crystal & space group & method & result \\
\hline
Cs4SCl2 & Cmmm & r²SCAN+rVV10 & volume of the conventional unit cell 673.7 Å³; number of formula units Z 2 \\
Cu3ZnGa2Si5AsP12 & P1 & r2SCAN & volume of the conventional unit cell 442.6 Å³; number of formula units Z 1; volume per atom 18.44 Å³ \\
Tl2Au2P2Se6 & C2/m & r²SCAN+rVV10 & volume of the conventional unit cell (24 atoms) 624.7 Å³ \\
MnIr2 & Cmmm & BEEF-vdW & volume of the conventional unit cell 168.4 Å³; number of atoms in the cell 12 \\
PtCu & C2 & PBEsol & volume of the conventional unit cell (16 atoms) 214.0 Å³; volume per atom 13.38 Å³ \\
FeAs2O6 & P-31m & r2SCAN & volume of the conventional unit cell (9 atoms) 90.81 Å³ \\
FeWN2 & P63/mmc & r2SCAN & volume of the conventional unit cell (Z = 2) 78.48 Å³ \\
TlNbTeO6 & Ima2 & r2SCAN & volume of the conventional unit cell 549.4 Å³; number of atoms in the cell 36 \\